[r2SCAN meta-GGA] La₂O₅Sr₂ in Cmcm, (132) surface plane: surface energy = 0.8 J/m²
[DFT-LDA] TiZn₆Zr₅ in Cmmm, (010) surface plane, 6.9 Å thick (remark: doubtful: it includes the strain energy of another functional's geometry): surface energy = 2.0 J/m²
[r2SCAN meta-GGA] Y3ScS6 in Pnnm, (010) surface: surface energy = 0.8 J/m²
[r2SCAN+rVV10] AgBSe₂ in P-1, (01-1) surface plane, Se-terminated, with Ag beneath: surface energy = 0.3 J/m²
[r2SCAN meta-GGA] Nb7Mo in P4/mmm, (100) surface, ending in half a plane of Nb over Nb3Mo: surface energy = 2.7 J/m²
[r2SCAN meta-GGA] Mo₃NiPt₂ in P2₁/m, (001) surface plane, spin polarization neglected: surface energy = 2.4 J/m²
[r2SCAN+rVV10] Ag₃SbTe₃ in R-3, (0001) surface plane: surface energy = 0.3 J/m²
[r2SCAN+rVV10] ReOF4 in C2/c, (001) surface, ending in O over F and ReF2: surface energy = 0.1 J/m²